DFT results

Au<sub>2</sub>LaY<sub>3</sub> (Pmc2<sub>1</sub>) was studied in r2SCAN, where its electrons per atom (filled shells, Au 5d) equals 9.5 and its band centre from the Fermi level (filled shells, Au 5d) equals -5.04 eV. Er6Zn23 (Fm-3m) was studied in r2SCAN, where its electrons per atom (filled shells, Er 5d) equals 2.8, its band centre from the Fermi level (filled shells, Er 5d) equals -2.10 eV, its electrons per atom (filled shells, Zn 3d) equals 10 and its band centre from the Fermi level (filled shells, Zn 3d) equals -7.71 eV. Cs<sub>3</sub>S<sub>6</sub>Sc<sub>2</sub>U (C2/m) was studied in r2SCAN+rVV10, where its electrons per atom (filled shells, S 3p) equals 4.9 and its band centre from the Fermi level (filled shells, S 3p) equals -3.79 eV. Within r2SCAN+U, Ba<sub>4</sub>NaO<sub>12</sub>Pu<sub>3</sub> (C2/m) is found to have an electrons per atom (filled shells, O 2p) of 4.8 and a band centre from the valence band top (filled shells, O 2p) of -2.83 eV.